DFT results

| compound | space group | system | method | remark | result |
|---|---|---|---|---|---|
| LaMg3Ir | P21/m | - | Eliashberg theory (on r2SCAN's linear response, with PBEsol's spin-orbit correction) | - | product λ⟨ω²⟩ of EPC constant and mean square phonon frequency in r2SCAN, with any SOC correction 91 meV²; logarithmic average phonon frequency ω_log in r2SCAN, including any spin-orbit correction 10.3 meV |
| RuAs2 (010)/GaAs (110) | - | - | r2SCAN+rVV10 | - | interface separation energy 1.53 J m-2; shortest interfacial contact distance 2.48 Å; interface dipole -0.0646 eV |
| MgSi(BO3)2 | R-3 | - | DFT (r2SCAN) | - | in-plane (ab) hole effective mass 1.8 m_e; hole effective mass along the c axis 3.5 m_e |
| Ti2FeGe2 | C2/m | - | DFT (r2SCAN) | - | atomic volume 15.1 A^3/atom |
| Na3Cd5 | I-4m2 | - | r2SCAN+rVV10 | - | calculated band gap 0.00 eV |
| Ba15CaTi24O64 | Cm | - | hybrid DFT (HSE06) | - | calculated band gap 4.33 eV |
| SrCaPd4 | F-43m | - | DFT (r2SCAN) | - | C11 132 GPa; C12 79.5 GPa; C44 44.2 GPa |
| Ca3C3I2 | Cmcm | - | DFT (r2SCAN) | - | mean net atomic charge of Ca from Bader analysis 1.49 e; mean net atomic charge of C from Bader analysis -0.96 e; mean net atomic charge of I from Bader analysis -0.79 e |
| chlorapatite (Ca5(PO4)3Cl) | P6_3/m | - | DFT (r2SCAN) | without LO-TO splitting | top zone-centre optical mode 1149 cm^-1 |
| CaGd2B10O19 | C2 | - | DFT (r2SCAN) | - | occupation n_5d per Gd atom 1.1; centre of gravity of the occupied Gd 5d states with respect to the top of the valence band -2.83 eV; occupation n_4f per Gd atom 7.1; centre of gravity of the occupied Gd 4f states with respect to the top of the valence band -2.83 eV; occupation n_2p per B atom 1.1; centre of gravity of the occupied B 2p states with respect to the top of the valence band -5.26 eV |
| Sr4RhCu3 | Pmm2 | - | DFT (r2SCAN) | - | bare Drude plasma energy 3.14 eV; minimum unscreened ħω_p over polarizations 2.22 eV; lowest bulk plasmon energy 6.53 eV; LSPR quality factor −ε′/ε″ (λ = 633 nm) 0.27; αs (opaque sample) 45 %; light transmittance τv of a 10 nm layer 39 % |
| BiMoN3 | Ama2 | -1% uniaxial strain along [100] | SevenNet-l3i5 (machine-learned potential) | - | atomic volume 16.3 A^3/atom |
| LaMg4Cu | P-62m | - | DFT (r2SCAN) | - | ⟨V_Bader⟩(La) 28.4 Å3; ⟨V_Bader⟩(Mg) 17.5 Å3; ⟨V_Bader⟩(Cu) 41.1 Å3 |
| MnCoAl12 | Amm2 | - | DFT (r2SCAN) | - | magnitude of the Co quadrupole coupling constant 15.6 MHz; highest ν_NQR(Co) 3.04 MHz |
| Mg3Hg2Be5F20 | I4_1/amd | - | hybrid DFT (HSE06) | - | calculated band gap 5.95 eV |
| LaAu2Ga2 | P4/nmm | - | DFT (r2SCAN) | - | rigidity modulus 34 GPa; modulus of elasticity in tension 92 GPa |